Calculated properties

compound  functional  remark  result
Pnma LaInO3(001) on R-3m Ba2NF(10-14)  r²SCAN+rVV10  -  ideal work of separation (W_sep) 0.84 J/m²; smallest cross-interface atomic separation 2.40 Å; interface dipole potential step ΔV 1.47 eV
ZnTe(110)/RbSmS₂(10-14) interface  r²SCAN+rVV10  -  ideal work of separation (W_sep) 0.382 J/m²; smallest cross-interface atomic separation 2.35 Å; interface dipole potential step ΔV 1.40 eV
CdAs₂O₆(10-11)/Rb₂S(110) interface  r²SCAN+rVV10  -  ideal work of separation (W_sep) 0.931 J/m²; smallest cross-interface atomic separation 2.14 Å; interface dipole potential step ΔV 3.21 eV
CaF₂(110)/SnO(001) interface  r²SCAN+rVV10  -  ideal work of separation (W_sep) 0.292 J/m²; smallest cross-interface atomic separation 3.37 Å; interface dipole potential step ΔV 0.104 eV
Li(110)/AlN(10−10) stack  r²SCAN+rVV10  this method failed its lab check  separation work 1.56 J/m²; Wad (capped at 2γ_metal) 1.10 J/m²; Young contact angle θY 0 degrees
NbSb₂(001)/orthorhombic BaTiO₃(100) interface  r²SCAN+rVV10  this method failed a lab check: work of separation  ideal work of separation (W_sep) 1.88 J/m²
CaF₂(110)/BiFeO₃(11-20) interface  r²SCAN+rVV10  -  ideal work of separation (W_sep) 1.12 J/m²; smallest cross-interface atomic separation 2.27 Å; interface dipole potential step ΔV -0.67 eV
YNi₂(110)/Ti₃AlC(100) interface, coincidence cell 4  r²SCAN+rVV10  -  ideal work of separation (W_sep) 3.59 J/m²; smallest cross-interface atomic separation 1.95 Å; ΔΦ (YNi₂ relative to Ti₃AlC) -0.304 eV
I41/amd TaBO4(100) on Fm-3m ZrO2(111)  r²SCAN+rVV10  -  ideal work of separation (W_sep) 1.34 J/m²; smallest cross-interface atomic separation 1.87 Å; interface dipole potential step ΔV 1.39 eV
Th₂N₂Te(103)/HfSe₃(10-1) interface  r²SCAN+rVV10  -  ideal work of separation (W_sep) 0.84 J/m²; smallest cross-interface atomic separation 2.14 Å; interface dipole potential step ΔV -1.30 eV
Fm-3m Pt(111) on Fm-3m Al(111), fit 2  r²SCAN+rVV10  -  ideal work of separation (W_sep) 4.74 J/m²; smallest cross-interface atomic separation 2.36 Å; ΔΦ (Pt relative to Al) 1.70 eV
RuSi(110)/BeS(110) interface  r²SCAN+rVV10  -  ideal work of separation (W_sep) 1.64 J/m²; smallest cross-interface atomic separation 2.19 Å; interface dipole potential step ΔV 0.543 eV
HfN(100)/Bi₄Ge₃O₁₂(100) interface  r²SCAN+rVV10  this method failed a lab check: work of separation  ideal work of separation (W_sep) 2.32 J/m²
Li₃Sb(100)/BaSnO₃(100) interface  r²SCAN+rVV10  -  ideal work of separation (W_sep) 2.08 J/m²; smallest cross-interface atomic separation 1.95 Å; interface dipole potential step ΔV -1.13 eV
Nb₃Au(111)/Ag(111) interface  r²SCAN+rVV10  -  ideal work of separation (W_sep) 2.76 J/m²; smallest cross-interface atomic separation 2.78 Å; ΔΦ (Nb₃Au relative to Ag) -0.552 eV
ZrSiO₄(100)/Ba₂NF(0001) interface  r²SCAN+rVV10  -  ideal work of separation (W_sep) 1.06 J/m²; smallest cross-interface atomic separation 2.02 Å; interface dipole potential step ΔV 0.74 eV
Ru₂B₃(10-10)/PtF₄(110) interface  r²SCAN+rVV10  this method failed a lab check: work of separation  ideal work of separation (W_sep) 3.17 J/m²
Fm-3m NaCl(100) on R-3m NaN3(01-12)  r²SCAN+rVV10  -  ideal work of separation (W_sep) 0.263 J/m²; smallest cross-interface atomic separation 2.60 Å; interface dipole potential step ΔV 0.461 eV
TiN(100)/AgAlSe₂(101) interface  r²SCAN+rVV10  this method failed a lab check: work of separation  ideal work of separation (W_sep) 0.963 J/m²
ZnF₂(110)/cubic ZnS(110) interface  r²SCAN+rVV10  -  ideal work of separation (W_sep) 0.763 J/m²; smallest cross-interface atomic separation 1.93 Å; interface dipole potential step ΔV 0.507 eV
P42/nmc ZrO2(001) on C2/c SrSiO3(11-1)  r²SCAN+rVV10  -  ideal work of separation (W_sep) 0.897 J/m²; smallest cross-interface atomic separation 2.19 Å; interface dipole potential step ΔV 1.09 eV
TlBiS₂(10-11)/SnO₂(100) interface  r²SCAN+rVV10  -  ideal work of separation (W_sep) 0.55 J/m²; smallest cross-interface atomic separation 2.60 Å; interface dipole potential step ΔV -1.75 eV
Fm-3m Ag(111) on F-43m SiC(110)  r²SCAN+rVV10  this method failed a lab check: work of separation  ideal work of separation (W_sep) 1.86 J/m²
MgS(100)/tetragonal HfO₂(001) interface, coincidence cell 2  r²SCAN+rVV10  -  ideal work of separation (W_sep) 0.625 J/m²; smallest cross-interface atomic separation 2.12 Å; interface dipole potential step ΔV -0.00381 eV